{"formula": "Zr2CB", "sg": "P-3m1", "xc": "PET-OMat-S (machine-learned potential)", "lowest zone-center optical phonon frequency (negative if imaginary) [1/cm]": 207.6}
{"formula": "Cd4S2SeTe", "sg": "Pm", "case": "at 1 GPa", "xc": "HSE06@PBE", "calculated E_g^dir [eV]": 1.094}
{"formula": "Sr2NiTaO6", "sg": "C2/c", "xc": "r²SCAN+U", "remark": "the magnetic order is undecided", "net magnetization [μ_B/atom]": 0.0}
{"formula": "PtAlCu2", "sg": "I-4m2", "xc": "r2SCAN", "lowest zone-center optical phonon frequency (negative if imaginary) [1/cm]": 110.4}
{"formula": "BaEuSc2O5", "sg": "P4/mmm", "xc": "PBE", "ΔE_f [eV per atom]": -3.2}
{"formula": "Cs2NaBiBr6", "sg": "I4/m", "case": "temperature: 300, bands: hse06, carriers: holes, doping: 19", "xc": "strained cells' stresses (r²SCAN+rVV10)", "longitudinal elastic constant c_l (input to AMSET) [GPa]": 29}
{"formula": "lithium antimonate", "sg": "R3c", "xc": "HSE06", "calculated lowest direct bandgap [eV]": 3.89}
{"formula": "beta-silicon tetrabromide", "case": "at a pressure of 1.5 GPa", "xc": "rev-vdW-DF2", "remark": "doubtful", "directional harmonic mean hole mass ⟨1/m_h*⟩⁻¹ [m_0]": 1.796}
{"formula": "WSTe", "sg": "R3m", "case": "two-dimensional (2D) nanosheet, 2 ML", "xc": "optB86b-vdW", "cleavage energy [J m⁻²]": 0.6}
{"formula": "Ti2RuAl", "sg": "P3m1", "xc": "r2SCAN", "(ρλ)_ab [10⁻¹⁶ Ω m²]": 9.362, "ρ_0 × λ (∥ c) [10⁻¹⁶ Ω m²]": 24.60}
{"formula": "SbS2", "sg": "C2/m", "xc": "r²SCAN+rVV10", "ΔE_f [eV per atom]": -0.2}
{"formula": "Ba3Zn2Cd", "sg": "P-3m1", "xc": "PET-OMAD-S (machine-learned potential)", "transverse elastic wave velocity in the polycrystal [km/s]": 1.619, "Debye temperature from elastic constants [K]": 166.2}
{"formula": "B(CF3)Cl2 reacting at 100°C", "xc": "B3LYP-D3(BJ) energies with OrbMol vibrations in transition-state theory", "base-10 logarithm of the selectivity for oxide": -6.65}
{"formula": "ordered Sn0.2Si0.8C", "sg": "P3m1", "case": "uniaxial strain ε = +2% along [0001]", "xc": "HSE06@PBE", "calculated E_g^dir [eV]": 3.305}
{"formula": "Fe4Ir2GaAs", "sg": "P-4m2", "xc": "PBE", "net magnetization [μ_B/atom]": 1.3}
{"formula": "Sr2CaH6", "sg": "P-3m1", "xc": "r²SCAN+rVV10", "net magnetization [μ_B/atom]": 0.0}